First-principles data

Formula, Symmetry, Method, Remark, Result
Al2NbO5, "P63/mmc, hexagonal", DFT-r2SCAN, -, conventional cell volume 185.3 Å³; number of atoms in the cell 16
Ta5Cr4Co, P4/mmm, PET-OMat-S (machine-learned potential), -, conventional cell volume (Z = 1) 147.5 Å³
Pb5Tc2O12, Cmcm, DFT-r2SCAN, -, conventional cell volume (Z = 4) 1550 Å³; volume per atom 20.39 Å³
Sn2GeSiO8, "Cmmm, orthorhombic", DFT-PBEsol, -, conventional cell volume 248.7 Å³; number of formula units Z 2
ScInN2, "R-3m, rhombohedral", PET-OMAD-S+D3(BJ) (machine-learned potential), -, conventional cell volume (hexagonal axes) 138.7 Å³; number of atoms in the cell 12
Pt6Te5S, R32, SevenNet-0 (machine-learned potential), -, conventional cell volume (hexagonal axes) 782.5 Å³; number of atoms in the cell 36; volume per atom 21.74 Å³
HfZrSe4, "R-3m, rhombohedral", MACE-MPA-0 (machine-learned potential), -, conventional cell volume (hexagonal axes) 395.9 Å³; number of formula units Z 3; volume per atom 22.00 Å³
CoTi2Ge2, P4/mbm, DFT-PBEsol, -, conventional cell volume 143.5 Å³; number of atoms in the cell 10; volume per atom 14.35 Å³
In5AlSb5As, "P3m1, trigonal", PET-OMAD-S (machine-learned potential), -, conventional cell volume 390.6 Å³; number of formula units Z 1
InGa2Se3, "C2/m, monoclinic", rev-vdW-DF2, -, conventional cell volume 635.0 Å³; number of formula units Z 4; volume per atom 26.46 Å³
CoSi, "Pnma, orthorhombic", DFT-r2SCAN, -, conventional cell volume (Z = 4) 91.27 Å³
GaTeCl, "Pnnm, orthorhombic", r2SCAN+rVV10, -, conventional cell volume (Z = 4) 344.0 Å³
TaNbCo4, "P-3m1, trigonal", AM05, doubtful, conventional cell volume 146.2 Å³; number of formula units Z 2; volume per atom 12.18 Å³
HgSc4As4Se, "R3m, rhombohedral", DFT-PBEsol, -, "conventional cell volume (hexagonal axes, 30 atoms) 832.9 Å³"
Bi3GaSe6, "R3m, rhombohedral", vdW-DF3-opt2, -, conventional cell volume (hexagonal axes) 808.4 Å³; number of atoms in the cell 30; volume per atom 26.95 Å³
SrSb2Sc2O7, "R32, rhombohedral", DFT-r2SCAN, -, "conventional cell volume (hexagonal axes, 36 atoms) 664.4 Å³"
ZrSiO4, "Cmmm, orthorhombic", PW91, -, conventional cell volume (Z = 2) 126.1 Å³
Li2O3, "Pn-3m, cubic", DFT (LDA), -, conventional cell volume (10 atoms) 81.61 Å³
BaAg3Si, R3m, DFT-r2SCAN, -, "conventional cell volume (hexagonal axes, 15 atoms) 358.0 Å³; volume per atom 23.86 Å³"
Na2CrTcO6, "P21/c, monoclinic", r2SCAN+U, -, conventional cell volume (Z = 2) 210.4 Å³; volume per atom 10.52 Å³
NaMg2InSe3S, "Cm, monoclinic", PET-OMAD-S (machine-learned potential), -, conventional cell volume (Z = 2) 433.6 Å³
C18H10Cl2O2Se2, "P-1, triclinic", r2SCAN+D3(BJ)-ATM, -, conventional cell volume (34 atoms) 389.0 Å³
Mo4Co3, P6/mmm, DFT-PBEsol, -, conventional cell volume (Z = 1) 90.46 Å³
Na2HgBi, "P4/mmm, tetragonal", DFT-r2SCAN, -, conventional cell volume 104.3 Å³; number of formula units Z 1
Sn2TeS, "P4/mmm, tetragonal", SCAN, -, conventional cell volume (4 atoms) 113.6 Å³
Ca3Al3NbSi2O14, "P321, trigonal", DFT-r2SCAN, -, conventional cell volume (23 atoms) 273.0 Å³; volume per atom 11.87 Å³
ScW2B6, "P6/mmm, hexagonal", PET-OMat-S (machine-learned potential), -, conventional cell volume 81.51 Å³; number of atoms in the cell 9
Pr2Co2SiC, "Immm, orthorhombic", DFT-r2SCAN, -, conventional cell volume 216.8 Å³; number of atoms in the cell 12
Sr3CaZn2, "P4/mmm, tetragonal", PET-OMat-S (machine-learned potential), -, conventional cell volume 215.9 Å³; number of formula units Z 1
zinc-blende ZnO, -, PET-OMat-S+D3(BJ) (machine-learned potential), -, conventional cell volume (8 atoms) 97.00 Å³
GaIn3AlN5, "R3m, rhombohedral", PET-OMAD-S (machine-learned potential), -, conventional cell volume (hexagonal axes) 409.4 Å³; number of formula units Z 3; volume per atom 13.65 Å³
cubic K3Sb, -, PET-OMAD-S (machine-learned potential), -, conventional cell volume 588.8 Å³; number of formula units Z 4; volume per atom 36.80 Å³